First-principles data

Y3Pd7Si4 (C2/m, No. 12) / r2SCAN / volume-specific absorption cross-section σ_abs/V of a small sphere in H₂O (400–700 nm) 18 μm²/μm³ / volume-specific absorption cross-section σ_abs/V of a small sphere in H₂O (700–1350 nm) 6.2 μm²/μm³
Y3AsSe2 (P-3m1, No. 164) / r2SCAN / volume-specific absorption cross-section σ_abs/V of a small sphere in H₂O (400–700 nm) 15 μm²/μm³ / volume-specific absorption cross-section σ_abs/V of a small sphere in H₂O (700–1350 nm) 30 μm²/μm³
Y3Cu4Zn2 (C2/m) / r2SCAN / volume-specific absorption cross-section σ_abs/V of a small sphere in H₂O (400–700 nm) 36 μm²/μm³ / volume-specific absorption cross-section σ_abs/V of a small sphere in H₂O (700–1350 nm) 3.2 μm²/μm³
Ba2Mg3Al (R-3m, No. 166) / r2SCAN / volume-specific absorption cross-section σ_abs/V of a small sphere in H₂O (400–700 nm) 25 μm²/μm³ / volume-specific absorption cross-section σ_abs/V of a small sphere in H₂O (700–1350 nm) 5.9 μm²/μm³
Sr4Sn2Bi5 (P2/m) / r²SCAN+rVV10 / volume-specific absorption cross-section σ_abs/V of a small sphere in H₂O (400–700 nm) 16 μm²/μm³ / volume-specific absorption cross-section σ_abs/V of a small sphere in H₂O (700–1350 nm) 9.5 μm²/μm³
CaAuGaAl (C2/m, No. 12) / r2SCAN / volume-specific absorption cross-section σ_abs/V of a small sphere in H₂O (400–700 nm) 13 μm²/μm³ / volume-specific absorption cross-section σ_abs/V of a small sphere in H₂O (700–1350 nm) 6.2 μm²/μm³
dichromium boride (Pnma, No. 62) / r2SCAN / volume-specific absorption cross-section σ_abs/V of a small sphere in H₂O (400–700 nm) 9.5 μm²/μm³ / volume-specific absorption cross-section σ_abs/V of a small sphere in H₂O (700–1350 nm) 4.3 μm²/μm³
La3Cu4As4O2 (I4/mmm, No. 139) / r2SCAN / volume-specific absorption cross-section σ_abs/V of a small sphere in H₂O (400–700 nm) 13 μm²/μm³ / volume-specific absorption cross-section σ_abs/V of a small sphere in H₂O (700–1350 nm) 6.3 μm²/μm³
Sc4Ag3Al (P4/mmm, No. 123) / r2SCAN / volume-specific absorption cross-section σ_abs/V of a small sphere in H₂O (400–700 nm) 24 μm²/μm³ / volume-specific absorption cross-section σ_abs/V of a small sphere in H₂O (700–1350 nm) 7.8 μm²/μm³
Cr3Ga (Pm-3n) / r2SCAN / volume-specific absorption cross-section σ_abs/V of a small sphere in H₂O (400–700 nm) 11 μm²/μm³ / volume-specific absorption cross-section σ_abs/V of a small sphere in H₂O (700–1350 nm) 4.7 μm²/μm³
LaYSc6 (P-6m2, No. 187) / r2SCAN / volume-specific absorption cross-section σ_abs/V of a small sphere in H₂O (400–700 nm) 18 μm²/μm³ / volume-specific absorption cross-section σ_abs/V of a small sphere in H₂O (700–1350 nm) 5.8 μm²/μm³
Ba3Bi2InO9 (P-3m1, No. 164) / r2SCAN / volume-specific absorption cross-section σ_abs/V of a small sphere in H₂O (400–700 nm) 7.3 μm²/μm³ / volume-specific absorption cross-section σ_abs/V of a small sphere in H₂O (700–1350 nm) 17 μm²/μm³
Ca2IrSi2 (P4/mbm, No. 127) / r2SCAN / volume-specific absorption cross-section σ_abs/V of a small sphere in H₂O (400–700 nm) 14 μm²/μm³ / volume-specific absorption cross-section σ_abs/V of a small sphere in H₂O (700–1350 nm) 5.8 μm²/μm³
MgRhPdZn (F-43m, No. 216) / r2SCAN / volume-specific absorption cross-section σ_abs/V of a small sphere in H₂O (400–700 nm) 19 μm²/μm³ / volume-specific absorption cross-section σ_abs/V of a small sphere in H₂O (700–1350 nm) 6.1 μm²/μm³
La6Ru2PdBr3 (C2/m) / r²SCAN+rVV10 / volume-specific absorption cross-section σ_abs/V of a small sphere in H₂O (400–700 nm) 13 μm²/μm³ / volume-specific absorption cross-section σ_abs/V of a small sphere in H₂O (700–1350 nm) 7.9 μm²/μm³
HoNi4B (P6/mmm) / r2SCAN / volume-specific absorption cross-section σ_abs/V of a small sphere in H₂O (400–700 nm) 16 μm²/μm³ / volume-specific absorption cross-section σ_abs/V of a small sphere in H₂O (700–1350 nm) 4.5 μm²/μm³
ZnP (P-1, No. 2) / r2SCAN / volume-specific absorption cross-section σ_abs/V of a small sphere in H₂O (400–700 nm) 4.4 μm²/μm³ / volume-specific absorption cross-section σ_abs/V of a small sphere in H₂O (700–1350 nm) 1.2 μm²/μm³
CuTaS2 (P63mc, No. 186) / r2SCAN / volume-specific absorption cross-section σ_abs/V of a small sphere in H₂O (400–700 nm) 11 μm²/μm³ / volume-specific absorption cross-section σ_abs/V of a small sphere in H₂O (700–1350 nm) 0.97 μm²/μm³
NbMoAl6 (P4/mmm, No. 123) / r2SCAN / volume-specific absorption cross-section σ_abs/V of a small sphere in H₂O (400–700 nm) 6.4 μm²/μm³ / volume-specific absorption cross-section σ_abs/V of a small sphere in H₂O (700–1350 nm) 2.5 μm²/μm³
SmNiGa4 (Cmcm) / r2SCAN / volume-specific absorption cross-section σ_abs/V of a small sphere in H₂O (400–700 nm) 12 μm²/μm³ / volume-specific absorption cross-section σ_abs/V of a small sphere in H₂O (700–1350 nm) 4.1 μm²/μm³
Ti2TaPd (P4/mmm, No. 123) / r2SCAN / volume-specific absorption cross-section σ_abs/V of a small sphere in H₂O (400–700 nm) 16 μm²/μm³ / volume-specific absorption cross-section σ_abs/V of a small sphere in H₂O (700–1350 nm) 4.0 μm²/μm³
Sr2Zn3In4Al (P-4m2, No. 115) / r2SCAN / volume-specific absorption cross-section σ_abs/V of a small sphere in H₂O (400–700 nm) 12 μm²/μm³ / volume-specific absorption cross-section σ_abs/V of a small sphere in H₂O (700–1350 nm) 6.4 μm²/μm³
LaY2Pd2Al7 (R-3m, No. 166) / r2SCAN / volume-specific absorption cross-section σ_abs/V of a small sphere in H₂O (400–700 nm) 14 μm²/μm³ / volume-specific absorption cross-section σ_abs/V of a small sphere in H₂O (700–1350 nm) 6.9 μm²/μm³
Ag5Au4Zn2 (P2/m) / r2SCAN / volume-specific absorption cross-section σ_abs/V of a small sphere in H₂O (400–700 nm) 29 μm²/μm³ / volume-specific absorption cross-section σ_abs/V of a small sphere in H₂O (700–1350 nm) 2.1 μm²/μm³